Na2BiInTe4 (P2/m) was studied in r²SCAN+rVV10, where its energy of formation equals -0.66 eV/atom.
K3Ce3US8 (R-3m, No. 166) was studied in r²SCAN+rVV10, where its energy of formation equals -2.06 eV/atom.
CsPdPaSe3 (P21/m, No. 11) was studied in r²SCAN+rVV10, where its energy of formation equals -1.36 eV/atom.
Within GGA-PBEsol, Zr5Hg (P4/mmm, No. 123) is found to have an energy of formation of -0.11 eV/atom.
NbGe5 (P2) was studied in r²SCAN, where its energy of formation equals 0.02 eV/atom.
InAlTe5 (Cmc21, No. 36) was studied in r²SCAN+rVV10, where its energy of formation equals -0.34 eV/atom.
CaLaGaSn (Amm2) was studied in r²SCAN+SOC (remark: doubtful: it includes the strain energy of another functional's geometry), where its energy of formation equals -0.76 eV/atom.
Within DFT-LDA, Co3NiCu2 (P4mm, No. 99) (remark: doubtful: it includes the strain energy of another functional's geometry) is found to have an energy of formation of 0.11 eV/atom.
PtRh2 (I4/mmm) was studied in rMS-RPBEl (remark: doubtful: it includes the strain energy of another functional's geometry), where its energy of formation equals -0.02 eV/atom.
ScSbTe (I4/mmm, No. 139) was studied in r²SCAN, where its energy of formation equals -0.96 eV/atom.
titanium tritelluride (Cmcm, No. 63) was studied in r²SCAN+rVV10, where its energy of formation equals -0.58 eV/atom.
AgIBr (P-1, No. 2) was studied in r²SCAN+rVV10, where its energy of formation equals -0.26 eV/atom.
Within MACE-MPA-0 (machine-learned potential), TiVMoCo (F-43m, No. 216) is found to have an energy of formation of -0.19 eV/atom.
Within r²SCAN, Sr2CoScPO3 (P4/nmm) is found to have an energy of formation of -2.60 eV/atom.
V5S4 (I4/m, No. 87) was studied in GGA-PBEsol, where its energy of formation equals -1.05 eV/atom.
Within r²SCAN, In2GaAlSb4 (I-42m, No. 121) is found to have an energy of formation of -0.23 eV/atom.
Ca2Pt3Ge5 (Cmc21) was studied in r²SCAN, where its energy of formation equals -0.71 eV/atom.
Heusler Mn2VGa (Fm-3m, No. 225) was studied in vdW-DF-cx, where its energy of formation equals -0.26 eV/atom.
Within r²SCAN, Y2NiPdGa (Imm2, No. 44) is found to have an energy of formation of -0.75 eV/atom.
Ba3Ho2P4S16 (Pbcn) was studied in HSEsol, where its energy of formation equals -1.35 eV/atom.
mercury titanate (R-3, No. 148) was studied in r²SCAN+U, where its energy of formation equals -2.11 eV/atom.
Within r²SCAN+rVV10, Tl4HfS4 (P-1) is found to have an energy of formation of -0.94 eV/atom.
Within PET-OMat-S (machine-learned potential), Cu3RhAl4 (Im-3m, No. 229) is found to have an energy of formation of -0.43 eV/atom.
Cu2HgSnSe2Te2 (C2) was studied in DFT-LDA (remark: doubtful: it includes the strain energy of another functional's geometry), where its energy of formation equals -0.16 eV/atom.
Cs2GeCl2Br2 (I4/mmm, No. 139) was studied in SevenNet-0 (machine-learned potential), where its energy of formation equals -1.54 eV/atom.
hexagonal Laves phase CaMg2 was studied in HSE, where its energy of formation equals -0.12 eV/atom. When it is measured, the formation enthalpy is -40.2 kJ/mol (Laves phase, 298 K, Sn solution calorimetry).
Within DFT-LDA, barium pentatitanate (P21/c, No. 14) is found to have an energy of formation of -3.44 eV/atom.
Within r²SCAN, La2CuIrO6 (P21/c, No. 14) is found to have an energy of formation of -2.30 eV/atom.
Within r²SCAN, ZrSi2-type hafnium disilicide is found to have an energy of formation of -0.56 eV/atom.
Within r²SCAN, PZT 50/50 (Cm, No. 8) is found to have an energy of formation of -2.62 eV/atom.
fluorite-type lanthanum dihydride (Fm-3m, No. 225) was studied in PET-OMat-S (machine-learned potential), where its energy of formation equals -0.66 eV/atom. Experimentally, it has a formation enthalpy of -48.3 kcal/mol (298 K).
Within PET-OMAD-S (machine-learned potential), K3Cu3Sb2 (R-3m, No. 166) is found to have an energy of formation of -0.18 eV/atom.